Rb₂PtI₂Cl₄ in I4/mmm, tetragonal by r2SCAN+rVV10 → unit cell volume 552.1 Å³, number of formula units Z 2
YCl₃ in Cmcm, orthorhombic by r2SCAN+D4 → unit cell volume 386.4 Å³, number of atoms in the cell 16, volume per atom 24.15 Å³
rocksalt YN by RPBE → volume of the unit cell (Z = 4) 120.6 Å³, volume per atom 15.07 Å³
InAlN₂ in R3̄m, rhombohedral by PET-OMAD-S (machine-learned potential) → unit cell volume (hexagonal axes) 124.5 Å³, number of formula units Z 3, volume per atom 10.38 Å³
Cd₃Be₂SSe₄ in R3m, rhombohedral by HISS → volume of the unit cell (hexagonal axes) 690.9 Å³, number of atoms in the cell 30, volume per atom 23.03 Å³
Sc₄GaN₅ in Immm, orthorhombic by PET-OMAD-S (machine-learned potential) → cell volume V 216.5 Å³, number of atoms in the cell 20
Y₆P₅Se in C2/m, monoclinic by r2SCAN → conventional cell volume 553.4 Å³, number of formula units Z 2, volume per atom 23.06 Å³
AgAuSe in P6₃/mmc, hexagonal by PET-MAD-S 1.6 (machine-learned potential) (remark: doubtful: it relaxed to a cell whose proportions differ from the given one's by over 8%) → unit-cell volume 125.3 Å³, number of formula units Z 2
RuZnGaAl in F4̄3m, cubic by OFR2 → volume of the unit cell (Z = 4) 219.9 Å³
Sr₃PdO₄ in Pmmm, orthorhombic by r2SCAN → cell volume V 125.6 Å³, number of atoms in the cell 8, volume per atom 15.70 Å³
ZrFeSi2 in Cmce by r2SCAN → unit-cell volume 1379 Å³, number of atoms in the cell 96
WTiSTe₃ in P3m1, trigonal by rev-vdW-DF2 → volume of the unit cell (6 atoms) 143.4 Å³, volume per atom 23.90 Å³